First-principles data

Ag1 Al1 S2 [P3m1], -0.75% axial strain in the [0001] direction
functional: MACE-MPA-0 (machine-learned potential)
total energy per atom referenced to zero strain: 0.444 meV per atom
longitudinal stress in uniaxial tension (+) or compression (−): -1.018 GPa

rutile SnO$_2$ [P4$_2$/mnm], -3% biaxial strain parallel to (001), zero out-of-plane strain
functional: MACE-MPA-0+D3(BJ) (machine-learned potential)
total energy per atom referenced to zero strain: 29.70 meV per atom
direction-averaged in-plane stress σ$_{ip}$ (positive for tension): -14.13 GPa

Al1 As2 B1 [P$\bar{4}$m2], (001) biaxial strain, ε = +2%
functional: PET-OMAD-S (machine-learned potential)
total energy per atom referenced to zero strain: 6.693 meV per atom
direction-averaged in-plane stress σ$_{ip}$ (positive for tension): 2.885 GPa

3R-CuAlO$_2$, -3% biaxial strain parallel to (0001), zero out-of-plane strain
functional: rigid-ion Morse (force field)
total energy per atom referenced to zero strain: 23.66 meV per atom
direction-averaged in-plane stress σ$_{ip}$ (positive for tension): -13.75 GPa

Sc3AlN4 [I4/mmm], +0.5% biaxial strain in the (001) plane
functional: MACE-MPA-0 (machine-learned potential)
total energy per atom referenced to zero strain: 0.682 meV per atom
direction-averaged in-plane stress σ$_{ip}$ (positive for tension): 2.002 GPa

Al1 Ba1 Ge1 H1 [P3m1], -1.6% axial strain in the [0001] direction
functional: SevenNet-0 (machine-learned potential)
total energy per atom referenced to zero strain: 0.591 meV per atom
longitudinal stress in uniaxial tension (+) or compression (−): -0.542 GPa

Nb3Al5 [Pmmm], +1.5% biaxial strain in the (001) plane, other dimensions held
functional: PBEsol
remark: doubtful
total energy per atom referenced to zero strain: 6.584 meV per atom

antifluorite Mg$_2$Sn [Fm$\bar{3}$m], (001) biaxial strain, ε = -1.5%
functional: PET-MAD-S 1.6 (machine-learned potential)
total energy per atom referenced to zero strain: 3.340 meV per atom
direction-averaged in-plane stress σ$_{ip}$ (positive for tension): -1.436 GPa

wurtzite AlN, +4.5% biaxial strain parallel to (0001), zero out-of-plane strain
functional: MEAM (force field)
total energy per atom referenced to zero strain: 61.05 meV per atom
direction-averaged in-plane stress σ$_{ip}$ (positive for tension): 18.48 GPa

δ-TiN, +2.4% axial strain in the [001] direction
functional: MEAM (force field)
total energy per atom referenced to zero strain: 9.647 meV per atom
longitudinal stress in uniaxial tension (+) or compression (−): 13.08 GPa

InGaO3 [R3c], +2% biaxial strain in the (10-10) plane
functional: MACE-MPA-0 (machine-learned potential)
total energy per atom referenced to zero strain: 7.060 meV per atom
direction-averaged in-plane stress σ$_{ip}$ (positive for tension): 4.825 GPa

Ag1 Ti2 [I4/mmm], +3% biaxial strain parallel to (001), zero out-of-plane strain
functional: PBEsol
remark: doubtful
total energy per atom referenced to zero strain: 21.59 meV per atom

In7GaTe4Se4 [Pm], +2% uniaxial strain along [100]
functional: rev-vdW-DF2
total energy per atom referenced to zero strain: 1.772 meV per atom
longitudinal stress in uniaxial tension (+) or compression (−): 0.883 GPa

fcc Ir [Fm$\bar{3}$m], (001) biaxial strain, ε = +1.5%
functional: PET-MAD-S 1.6 (machine-learned potential)
total energy per atom referenced to zero strain: 10.02 meV per atom
direction-averaged in-plane stress σ$_{ip}$ (positive for tension): 7.441 GPa

zinc-blende AlP, +1.6% biaxial strain parallel to (110), zero out-of-plane strain
functional: WC
total energy per atom referenced to zero strain: 6.511 meV per atom
direction-averaged in-plane stress σ$_{ip}$ (positive for tension): 3.155 GPa

Al1 Au1 P2 Pt10 [Pmmm], +2.25% biaxial strain parallel to (001), zero out-of-plane strain
functional: MACE-MPA-0 (machine-learned potential)
total energy per atom referenced to zero strain: 20.64 meV per atom
direction-averaged in-plane stress σ$_{ip}$ (positive for tension): 8.871 GPa

Fe1 O2 Sr1 [P4/mmm], (001) biaxial strain, ε = +0.8%
functional: PET-OMat-S (machine-learned potential)
total energy per atom referenced to zero strain: 1.695 meV per atom
direction-averaged in-plane stress σ$_{ip}$ (positive for tension): 2.337 GPa

epsilon-TaN [P$\bar{6}$2m], (10$\bar{1}$0) biaxial strain, ε = +0.75%
functional: PET-OMat-S (machine-learned potential)
total energy per atom referenced to zero strain: 2.471 meV per atom
direction-averaged in-plane stress σ$_{ip}$ (positive for tension): 4.491 GPa

B2 N1 P1 [Cm], uniaxial ε_[010] = +1.5%, ε$_⊥$ = 0
functional: LDA
total energy per atom referenced to zero strain: 3.473 meV per atom
longitudinal stress in uniaxial tension (+) or compression (−): 7.839 GPa

cubic Li$_3$Sb, +1% axial strain in the [111] direction
functional: r2SCAN
total energy per atom referenced to zero strain: 0.418 meV per atom
longitudinal stress in uniaxial tension (+) or compression (−): 0.996 GPa

W3NbS4Te4 [P3m1], -1.2% biaxial strain in the (0001) plane
functional: PBE+D3(BJ)
total energy per atom referenced to zero strain: 4.268 meV per atom
direction-averaged in-plane stress σ$_{ip}$ (positive for tension): -2.450 GPa

Al1 B2 N2 P1 [P3m1], (0001) biaxial strain, ε = -1%
functional: LDA
total energy per atom referenced to zero strain: 3.119 meV per atom
direction-averaged in-plane stress σ$_{ip}$ (positive for tension): -4.676 GPa

Li2ZrN2 [P-3m1], -1% uniaxial strain along [11-20]
functional: PET-OMat-S (machine-learned potential)
total energy per atom referenced to zero strain: 1.057 meV per atom
longitudinal stress in uniaxial tension (+) or compression (−): -3.325 GPa

perovskite KMgF3 [Pm-3m], +1.6% biaxial strain in the (001) plane
functional: PBEsol
total energy per atom referenced to zero strain: 2.495 meV per atom
direction-averaged in-plane stress σ$_{ip}$ (positive for tension): 2.319 GPa

hexagonal graphite (C), (0001) biaxial strain, ε = -1.2%
functional: GFN1-xTB (tight binding)
total energy per atom referenced to zero strain: 11.98 meV per atom
direction-averaged in-plane stress σ$_{ip}$ (positive for tension): -19.20 GPa

antifluorite K$_2$S, +1% axial strain in the [111] direction
functional: PBEsol
total energy per atom referenced to zero strain: 0.214 meV per atom
longitudinal stress in uniaxial tension (+) or compression (−): 0.231 GPa

antifluorite Rb$_2$Se [Fm$\bar{3}$m], +1.5% biaxial strain parallel to (001), zero out-of-plane strain
functional: SevenNet-0 (machine-learned potential)
total energy per atom referenced to zero strain: 2.020 meV per atom
direction-averaged in-plane stress σ$_{ip}$ (positive for tension): 0.467 GPa

N2 Ta1 V1 [Imm2], -1.5% axial strain in the [010] direction
functional: PBEsol
total energy per atom referenced to zero strain: 5.812 meV per atom
longitudinal stress in uniaxial tension (+) or compression (−): -12.89 GPa

Ge1 Pt2 Si1 Ti2 [P$\bar{4}$m2], [001]–[110] shear strain: +4.5%
functional: PET-OMAD-S (machine-learned potential)
total energy per atom referenced to zero strain: 9.179 meV per atom
shear component of the stress tensor: 3.903 GPa

wurtzite InN, (0001) biaxial strain, ε = -1.2%
functional: TPSS
total energy per atom referenced to zero strain: 3.818 meV per atom
direction-averaged in-plane stress σ$_{ip}$ (positive for tension): -2.869 GPa

shandite Ni$_3$Sn$_2$S$_2$, -2.4% axial strain in the [0001] direction
functional: MACE-MPA-0 (machine-learned potential)
total energy per atom referenced to zero strain: 3.390 meV per atom
longitudinal stress in uniaxial tension (+) or compression (−): -2.812 GPa

zinc-blende GaAs [F$\bar{4}$3m], [110]–[001] shear strain: +2.25%
functional: PBEsol
total energy per atom referenced to zero strain: 1.917 meV per atom
shear component of the stress tensor: 1.196 GPa